r²SCAN run on AlB2-type U₂Ti(101̄2) surface finished: work function = 3.51 eV
r²SCAN run on full-Heusler Co₂MnSi(100) surface, top layer MnSi, then 2 Co finished: work function = 3.59 eV
r²SCAN run on Ca₁₀Si₆F(112) surface (I4̄2m), top layer Ca, then Ca₂F, Ca and 2 Ca finished: work function = 2.72 eV
r²SCAN run on Ni₃In₂S₂(101̄1) surface (R3̄m), top layer S, then Ni₂In finished: work function = 5.29 eV
r²SCAN run on YRu₂Zn₂₀(110) surface (Fd3̄m), top layer YRuZn₅, then 5 Zn finished: work function = 3.65 eV
r²SCAN run on Ta3Sn (Pm-3n), (221) surface finished: work function = 4.05 eV
PBEsol run on BaScSi (P4/nmm), (100) surface, 11.9 Å film finished: work function = 2.95 eV
HSE06 run on Zr₂Al₃, slab model of the (110) surface, about 9 Å thick ({210} on the underlying cubic axes), with Ga for the outermost Al finished: work function = 3.65 eV
mBEEF run on La₃ZnAl₃Si₂(101̄0) surface (P6̄2m), 18.7 Å film finished: work function = 2.50 eV
r²SCAN run on Ti₂WSi₂, slab model of the (101) surface, about 11 Å thick (on the ordered crystal's own axes) finished: work function = 3.97 eV
r²SCAN run on IrPt3Si4 (Pm), (011) surface, ending in 2 Si over 2 Pt finished: work function = 4.93 eV
optB88-vdW run on HfZrAs2S2 (Imm2), (100) surface, 7.1 Å film finished: work function = 4.43 eV
r2SCAN+SOC run on TaWS₂Se₂, Br at the Se position (Br_Se) (next to 1 Ta and 2 W) in a sheet, 1 in 12 (remark: doubtful) finished: work function = 5.77 eV
PBEsol run on CaCoNi₂Ga₄(112̄0) surface (R3̄m), 6.0 Å film finished: work function = 4.26 eV
r²SCAN run on Ta₆C₃N(101̄0) surface (R3), top layer Ta₂C (out of Ta₆C₃N), then Ta₆C₃N finished: work function = 3.67 eV
r²SCAN run on ScTiCu₄Ga₂(101) surface (P4/mmm), top layer Cu, then Cu and 2 Ga finished: work function = 3.91 eV